With r2SCAN, we obtain for cubic Nb3Al2N (P4_132) a shortest Nb–N bond length of 2.20 Å and a shortest Al–Al distance of 2.60 Å.
Calculations on orthorhombic Cs3KS4 (Immm) with r2SCAN+rVV10 shifted to the HSE06 gap yield a calculated excess of the optical onset over the energy gap of 0.37 eV, a threshold energy for direct absorption of 10 per micrometer of 5.13 eV, a 589 nm absorption coefficient due to k-conserving transitions of 0.00 per μm and an ideal solar cell efficiency η (thickness L = 0.5 μm, direct absorption) of 7.0 %.
Calculations on tetragonal TiZn2Si (P4/mmm) with r2SCAN yield a Ti 3d electron count per atom (filled states) of 3.4, a centre of gravity of the occupied Ti 3d states with respect to the Fermi energy of -2.20 eV, a Zn 3d electron count per atom (filled states) of 9.9, a centre of gravity of the occupied Zn 3d states with respect to the Fermi energy of -8.05 eV, a Si 3p electron count per atom (filled states) of 3.5 and a centre of gravity of the occupied Si 3p states with respect to the Fermi energy of -4.28 eV.
Calculations on the tetragonal DyZn12(100) surface (I4/mmm) (outermost layer DyZn4, subsurface Zn) with r2SCAN yield a work function φ of 4.37 eV.
Calculations on antiperovskite Sr3SnO (Pm-3m) with HSE06 yield a calculated bandgap energy of 0.22 eV.
Calculations on triclinic C6H13NO3 (P-1) with r2SCAN yield a non-SOC r2SCAN band gap of 5.24 eV.
Calculations on monoclinic KBaNiIrO6 (C2/m) with r2SCAN yield a theoretical density of 6.48 g/cm3, a decomposition energy (negative if stable) of 38 meV atom⁻¹ and an E_coh per atom of 4.73 eV atom⁻¹.
With r2SCAN+U, we obtain for HgCr2O7 (P21) a theoretical density of 3.96 g/cm3 and a decomposition energy (negative if stable) of 28 meV atom⁻¹.
With LAK, we obtain for trigonal BaIrAlO6 (P-31m) a DOS within ~0.4 eV of EF of 0.689 states/eV per atom, a spin polarization near the Fermi level of -2.89 % and a maximum local spin moment of 0.126 Bohr magnetons.
With HSE06, we obtain for the point defect Al_Zn in rhombohedral Zn2SeS (R3m) (site 3a at 0 0 0) a charge-state transition level (+/0) referenced to the VBM of 2.58 eV and a charge-state transition level (+/0) under the CBM of 0.03 eV.
With r2SCAN+rVV10, we obtain for hexagonal LuPtH (P6_3/mmc) a heat of formation of -0.62 eV atom⁻¹.
With PBE0, we obtain for Sn2H2Cl4 (P21/c) (-1% biaxial strain in the (001) plane) a calculated lowest direct bandgap of 5.095 eV.